DFT results

Q: What does DFT (r2SCAN) give for Y₄Ni₃Pb₄ (space group R3)?
A: The unit cell volume (hexagonal axes) is 800.9 Å³ and the number of atoms in the cell is 33.

Q: What does PET-MAD-S 1.6 (machine-learned potential) give for MgSe (magnesium selenide) (space group I-43m)?
A: The unit cell volume (16 atoms) is 531.3 Å³ and the volume per atom is 33.21 Å³.

Task: estimate the r²SCAN+rVV10 result for C₁₈H₁₃F₃INO₂ (space group P-1).
Answer: unit cell volume (76 atoms) 784.3 Å³

Task: estimate the PW91 result for AuVO₂ (space group R-3m) (remark: doubtful: it relaxed to a cell whose proportions differ from the given one's by over 8%).
Answer: unit cell volume (hexagonal axes, Z = 3) 164.4 Å³

Task: estimate the PBE0 result for Ba16Hf7MoO32 (space group P4/mmm).
Answer: unit cell volume (56 atoms) 927.4 Å³

Q: What does hybrid DFT (HSE06) give for V₄CrFe₃ (space group C2)?
A: The unit cell volume (16 atoms) is 184.5 Å³ and the volume per atom is 11.53 Å³.

Task: estimate the DFT-PBE result for LuTiFe₁₁C (space group Imm2).
Answer: unit cell volume (28 atoms) 344.1 Å³

Task: estimate the hybrid DFT (HSE06) result for Ba₆NiAu (space group P-31c).
Answer: unit cell volume (16 atoms) 832.6 Å³

Q: What does DFT (r2SCAN) give for Eu(OH)₂Cl (space group P2₁/m)?
A: The unit cell volume is 146.3 Å³, the number of atoms in the cell is 12 and the volume per atom is 12.19 Å³.

Q: What does DFT (LDA) give for LaTaO₄ (lanthanum orthotantalate) (space group P-4m2)?
A: The unit cell volume (6 atoms) is 72.06 Å³.

Task: estimate the DFT (r2SCAN) result for LaMnGa3 (space group I-4m2).
Answer: unit cell volume (Z = 2) 200.2 Å³

Q: What does PET-MAD-S 1.6 (machine-learned potential) give for TaRu3Si2 (space group P4/mmm)?
A: The unit cell volume (6 atoms) is 80.57 Å³ and the volume per atom is 13.43 Å³.

Task: estimate the PET-OMAD-S (machine-learned potential) result for TiVC (space group Pmn2₁).
Answer: unit cell volume 69.39 Å³ and number of atoms in the cell 6

Q: What does hybrid DFT (HSE06) give for Mg₆GaAl (space group P4/mmm)?
A: The unit cell volume is 165.2 Å³ and the number of formula units Z is 1.

Task: estimate the r²SCAN+rVV10 result for Sr6TeSe3S2 (space group C2/m).
Answer: unit cell volume 730.6 Å³ and number of atoms in the cell 24

Q: What does DFT-PBEsol give for Al₃B₂As₅ (space group Imm2)?
A: The unit cell volume (Z = 2) is 375.6 Å³.

Task: estimate the DFT (r2SCAN) result for YIn₂AlO₆ (space group R3).
Answer: unit cell volume (hexagonal axes, 30 atoms) 361.4 Å³

Q: What does PBE+D3 give for Tl₄Ta₂S₁₁ (space group P-1) (remark: D3 may have made this false)?
A: The unit cell volume is 896.9 Å³ and the number of atoms in the cell is 34.

Task: estimate the DFT (r2SCAN) result for LiCo₆P₄ (space group P-6m2).
Answer: unit cell volume (Z = 1) 120.6 Å³ and volume per atom 10.96 Å³

Q: What does rev-vdW-DF2 give for Mo₂PtSe₆ (space group C2/m)?
A: The unit cell volume is 388.6 Å³, the number of formula units Z is 2 and the volume per atom is 21.59 Å³.

Q: What does r²SCAN+U give for Mn3V2O8 (space group Cmce)?
A: The unit cell volume (52 atoms) is 618.8 Å³.

Q: What does DFT (r2SCAN) give for Nd₂MgCu₂ (space group P4/mbm)?
A: The unit cell volume is 232.7 Å³ and the number of formula units Z is 2.

Task: estimate the r²SCAN+rVV10 result for Sr₃GeBr₂ (space group Immm).
Answer: unit cell volume (12 atoms) 399.4 Å³

Q: What does DFT-PBE give for Ba₂Ca₂Al₃Si₃ (space group Amm2)?
A: The unit cell volume is 541.8 Å³ and the number of formula units Z is 2.

Task: estimate the DFT (r2SCAN) result for YScAg₄ (space group C2/m).
Answer: unit cell volume (Z = 2) 238.9 Å³

Q: What does HISS give for TaNb₂MoCo₈ (space group P3m1) (remark: doubtful: the cell isn't fully relaxed)?
A: The unit cell volume is 161.1 Å³ and the number of formula units Z is 1.

Q: What does r²SCAN+rVV10 give for RuOCl₂ (space group Immm)?
A: The unit cell volume is 145.4 Å³, the number of atoms in the cell is 8 and the volume per atom is 18.17 Å³.

Task: estimate the DFT-PBEsol result for ZrPt₂Ni (space group I4/mmm).
Answer: unit cell volume (Z = 2) 120.4 Å³

Q: What does DFT (r2SCAN) give for MgBeSi₂As₃P (space group P1)?
A: The unit cell volume is 164.1 Å³ and the number of formula units Z is 1.

Q: What does hybrid DFT (HSE06) give for Zn₃O(SO₄)₂ (zinc oxysulphate) (space group Cmcm)?
A: The unit cell volume is 705.0 Å³ and the number of atoms in the cell is 56.

Q: What does optB88-vdW give for Ti₂Ir₂BiSb (space group P-4m2)?
A: The unit cell volume (6 atoms) is 123.5 Å³ and the volume per atom is 20.58 Å³.

Q: What does optB88-vdW give for NaLaHf₂O₆ (space group R3)?
A: The unit cell volume (hexagonal axes, 30 atoms) is 404.0 Å³.